Simulation summary

Within the Bethe-Salpeter equation for an X-ray absorption spectrum (on r2SCAN's bands), MgMoN2 (space group P63/mmc) is found to have a cross-section at the first peak of the N K edge by the Bethe-Salpeter equation of 3.71 Mb.